DFT results

Q: What does DFT-r2SCAN give for CoCuZr<sub>2</sub> (space group Fm-3m, No. 225)?
A: The crystal density is 7.46 g/cc, the energy above the convex hull of competing phases is 43 meV atom⁻¹, the atomisation energy per atom is 5.20 eV per atom and the Fermi-level density of states is 0.64 per eV per atom.

Task: estimate the DFT-r2SCAN result for CaHgPb<sub>2</sub> (space group P4/mmm, No. 123).
Answer: solar absorptance of a flat surface 19 %, −ε<sub>1</sub>/ε<sub>2</sub> at 532 nm 1.44, optical reflectivity at a wavelength of 532 nm 75 %, light transmittance τ<sub>v</sub> of a layer of thickness 10 nm under daylight illumination 30 %, polarization-dependent reflectance difference (532 nm) 15 points and intermediate-to-maximum principal plasma frequency ratio 0.91

Task: estimate the DFT-r2SCAN result for Ge<sub>3</sub>Lu<sub>3</sub>Y<sub>2</sub> (space group P6<sub>3</sub>/mcm, No. 193).
Answer: crystal density 8.01 g/cc, energy above the convex hull of competing phases 20 meV atom⁻¹, atomisation energy per atom 4.98 eV per atom and Fermi-level density of states 0.45 per eV per atom

Q: What does RPBE give for BaLu<sub>2</sub>O<sub>5</sub>Zn (space group Pnma, No. 62) (compare: mixture)?
A: The RPBE band gap is 2.92 eV.

Q: What does r2SCAN+rVV10 give for Cl<sub>3</sub>FeHfI<sub>3</sub> (space group Pmn2<sub>1</sub>, No. 31)?
A: The crystal density is 4.71 g/cc and the atomisation energy per atom is 3.76 eV per atom.

Q: What does DFT-r2SCAN give for K2S2O7 (space group Cm)?
A: The crystal density is 2.47 g/cc and the atomisation energy per atom is 4.28 eV per atom.
Experimentally, K2S2O7 (C2/c) has a density of 2.512 g/cm³ (298 K).

Q: What does PET-OMat-S (machine-learned potential) give for Ni2Au2CdGe (space group P-6m2)?
A: The bulk modulus K is 132 GPa.

Q: What does DFT (LDA) give for GeO<sub>8</sub>Ti<sub>3</sub> (space group P312, No. 149)?
A: The electron effective mass is 1.43 m₀.

Q: What does DFT-r2SCAN give for LaCeTaO6 (space group P321)?
A: The net magnetization is 0.0 Bohr magnetons per atom.

Q: What does DFT-r2SCAN give for Ca<sub>2</sub>H<sub>6</sub>LiPd (space group P4/mmm, No. 123)?
A: The E<sub>form</sub> is -0.5 eV per atom.

Q: What does r2SCAN+rVV10 give for F<sub>2</sub>O<sub>6</sub>WZr<sub>2</sub> (space group Cmm2, No. 35) (remark: without LO-TO splitting)?
A: The highest optical phonon frequency at Γ is 893 cm^-1.

Task: estimate the PW91 result for CNTi<sub>2</sub> (space group P-6m2, No. 187).
Answer: D(E) averaged from about 0.2 eV below to about 0.2 eV above E<sub>F</sub> 0.356 states/eV per atom and average v<sub>F</sub> 4.469 10⁵ m/s